Computed values

crystal	space group	theory	result
IrV3O9	C2/c	r²SCAN+U	ω_max 981 1/cm; frequency of the uppermost LO branch as q → 0 976 1/cm
Mg3In2F8	C2/m	r²SCAN+rVV10	ω_max 579 1/cm; frequency of the uppermost LO branch as q → 0 578 1/cm; first moment of the normalized phonon density of states 272 1/cm; Debye temperature from the first moment of the phonon density of states 521 K; largest gap in the phonon spectrum 0 1/cm; ZPE 50.5 meV/atom